Calculations on hexagonal BMo₂PTa₂ [P6̄] with DFT-r2SCAN yield a volume of the unit cell (18 atoms) of 248.2 Å³.